Computed values

| formula | space group | case | functional | result |
|---|---|---|---|---|
| RbPuTeCl2 | Cmcm | - | r2SCAN+rVV10 | E above hull 59 meV/atom; E_coh 3.97 eV/atom; N(EF) 0.08 per eV per atom; unenhanced Sommerfeld coefficient γ 0.95 mJ/(mol K²); density 5.11 g/cc; formation energy with SOC -2.012 eV/atom |
| Zr3GeO8 | I-42m | - | DFT (r2SCAN) | CV at 50 K 23 J/(mol K); CV at 100 K 79 J/(mol K); CV at 200 K 169 J/(mol K); CV at 298 K 220 J/(mol K); CV at 600 K 274 J/(mol K); CV at 1000 K 289 J/(mol K) |
| Ti4Hf2Ge3N3 | C2/c | - | DFT (r2SCAN) | E above hull 75 meV/atom; E_coh 6.05 eV/atom; N(EF) 0.48 per eV per atom; unenhanced Sommerfeld coefficient γ 13.6 mJ/(mol K²); density 8.27 g/cc; formation energy with SOC -1.259 eV/atom |
| IrPd3As8 | R-3 | - | DFT (r2SCAN) | E above hull 15 meV/atom; E_coh 3.91 eV/atom; N(EF) 0.37 per eV per atom; unenhanced Sommerfeld coefficient γ 10.6 mJ/(mol K²); density 8.49 g/cc; formation energy with SOC -0.381 eV/atom |
| Sn2NiTi8 | Cm | - | DFT (r2SCAN) | E above hull 67 meV/atom; E_coh 4.68 eV/atom; N(EF) 0.48 per eV per atom; unenhanced Sommerfeld coefficient γ 12.3 mJ/(mol K²); density 5.93 g/cc; formation energy with SOC -0.259 eV/atom |
| PbOsTi | Cmcm | keeping the TiFePb lattice | PBEsol+DMFT | electronic specific-heat coefficient γ 4.767 mJ/(mol K²) |
| Co3Ir2Si5 | C2/m | +1.6% uniaxial strain along [100] | PBEsol+DMFT | electronic specific-heat coefficient γ 16.86 mJ/(mol K²) |
| Sr4BiNTe | I4mm | - | r2SCAN+rVV10 | CV at 50 K 84.7 J/(mol K); CV at 100 K 130.2 J/(mol K); CV at 200 K 158.2 J/(mol K); CV at 298 K 165.9 J/(mol K); CV at 600 K 172.2 J/(mol K); CV at 1000 K 173.6 J/(mol K) |